Computed values

## BaTe2 in I4/mcm
r²SCAN+rVV10 results
CV at 50 K: 46.8 J/(mol K)
CV at 100 K: 64.8 J/(mol K)
CV at 200 K: 72.0 J/(mol K)
CV at 298 K: 73.5 J/(mol K)
CV at 600 K: 74.4 J/(mol K)
CV at 1000 K: 74.7 J/(mol K)

## GeP2S6 in R3
r²SCAN+rVV10 results
CV at 50 K: 40.5 J/(mol K)
CV at 100 K: 99.9 J/(mol K)
CV at 200 K: 162.9 J/(mol K)
CV at 298 K: 189.9 J/(mol K)
CV at 600 K: 214.2 J/(mol K)
CV at 1000 K: 220.5 J/(mol K)

## In5CoTm in P4/mmm
DFT-r2SCAN results
CV at 50 K: 79.8 J/(mol K)
CV at 100 K: 137.2 J/(mol K)
CV at 200 K: 163.8 J/(mol K)
CV at 298 K: 169.4 J/(mol K)
CV at 600 K: 173.6 J/(mol K)
CV at 1000 K: 174.3 J/(mol K)

## TiTa3O6 in R-3
r²SCAN+U results
CV at 50 K: 22 J/(mol K)
CV at 100 K: 73 J/(mol K)
CV at 200 K: 152 J/(mol K)
CV at 298 K: 192 J/(mol K)
CV at 600 K: 232 J/(mol K)
CV at 1000 K: 243 J/(mol K)